[DFT (r2SCAN)] CaCePd2P2 (P-3m1): formation energy from the elements = -1.27 eV per atom
[DFT (r2SCAN)] LaYPd (P21/c): principal component of the electric field gradient at the palladium site = 10.2 ×10²¹ V/m², EFG asymmetry (Pd) = 0.83, magnitude of CQ(Pd) = 163 MHz, highest zero-field quadrupole resonance frequency of the Pd nuclei = 44.2 MHz
[DFT (r2SCAN)] GaAl3N4 (Pmn21, No. 31): average LO phonon energy = 106 meV
[DFT (r2SCAN)] CaSi(BO3)2 (R-3, No. 148): in-plane electron effective mass m*ab = 2.0 m_0, effective electron mass in the c direction = 2.7 m_0
[Boltzmann equation in PET-MAD, on a structure that the potential relaxed and DFT didn't] Lu2Cu6ScIn3O12 (P-31m, No. 162), temperature: 300, grain: 50: maximum directional lattice thermal conductivity κ_lat at T = 300 K (BTE with MLIP force constants) = 12.09 W/(m K), min. principal κL (300 K, BTE, MLIP) = 8.20 W/(m K), max-to-min anisotropy ratio of the phonon thermal conductivity at 300 K from BTE calculations with a machine-learned force field = 1.47, MLIP-BTE average κ_lat at 300 K with no isotope scattering = 10.92 W/(m K), mode-averaged relative phonon linewidth ⟨Γ/ω⟩ (MLFF + BTE, 300 K) = 1.44 %, 4ph share of the total scattering rate of heat-carrying phonons at 300 K (phonon BTE with an ML potential) = 11.5 %
[r2SCAN+U] Li2AcPuO6 (R-3, No. 148): maximum spin moment within an atomic sphere = 1.25 Bohr magnetons
[hybrid DFT (HSE06)] Y2Ir2In (Immm), +3% biaxial strain in the (100) plane (remark: without LO-TO splitting): ω_max(Γ) = 191 1/cm
[hybrid DFT (HSE06)] MgFe2F6 (Pnnm, No. 58): max. abs. magnetic moment per Fe atom (within atomic spheres) = 3.47 Bohr magnetons